First-principles data

## Ir12Sr2Si7 in P-3, No. 147
r2SCAN results
unscreened plasma energy of free electrons: 2.46 eV
least unscreened plasma energy over polarisations: 1.87 eV
lowest plasmon: 20.68 eV
sunlight absorbed by an opaque piece: 45 %
daylight through a 10 nm film: 23 %
width of hyperbolic range: 0.00 eV

## Au2Ba5N2 in C2/m, No. 12
r2SCAN+rVV10 results
unscreened plasma energy of free electrons: 1.72 eV
least unscreened plasma energy over polarisations: 1.55 eV
lowest plasmon: 8.35 eV
sunlight absorbed by an opaque piece: 65 %
daylight through a 10 nm film: 51 %
width of hyperbolic range: 0.00 eV

## Al2Ga5Mg4 in P2/m, No. 10
r2SCAN results
unscreened plasma energy of free electrons: 7.94 eV
least unscreened plasma energy over polarisations: 7.43 eV
lowest plasmon: 13.65 eV
plasmonic quality −ε1/ε2 at 633 nm: 1.9
sunlight absorbed by an opaque piece: 14 %
daylight through a 10 nm film: 15 %

## LaMg3Pt2 in Immm
r2SCAN results
unscreened plasma energy of free electrons: 3.58 eV
least unscreened plasma energy over polarisations: 2.60 eV
lowest plasmon: 11.71 eV
plasmonic quality −ε1/ε2 at 633 nm: 0.64
sunlight absorbed by an opaque piece: 34 %
daylight through a 10 nm film: 36 %

## Nb5Sb in Cmmm, No. 65
r2SCAN results
unscreened plasma energy of free electrons: 3.65 eV
least unscreened plasma energy over polarisations: 3.24 eV
lowest plasmon: 20.21 eV
plasmonic quality −ε1/ε2 at 633 nm: 0.17
sunlight absorbed by an opaque piece: 39 %
daylight through a 10 nm film: 20 %

## Ga4MgSr5 in P4/mmm, No. 123
r2SCAN results
unscreened plasma energy of free electrons: 4.58 eV
least unscreened plasma energy over polarisations: 3.82 eV
lowest plasmon: 10.42 eV
plasmonic quality −ε1/ε2 at 633 nm: 0.75
sunlight absorbed by an opaque piece: 32 %
daylight through a 10 nm film: 38 %

## Ti2ScN in Cmmm, No. 65
r2SCAN results
unscreened plasma energy of free electrons: 3.72 eV
least unscreened plasma energy over polarisations: 3.16 eV
lowest plasmon: 13.74 eV
plasmonic quality −ε1/ε2 at 633 nm: 0.25
sunlight absorbed by an opaque piece: 46 %
daylight through a 10 nm film: 31 %

## Ga3Pt4Ca2Sb in P-4m2, No. 115
r2SCAN results
unscreened plasma energy of free electrons: 4.33 eV
least unscreened plasma energy over polarisations: 2.92 eV
lowest plasmon: 12.93 eV
plasmonic quality −ε1/ε2 at 633 nm: 0.77
sunlight absorbed by an opaque piece: 35 %
daylight through a 10 nm film: 31 %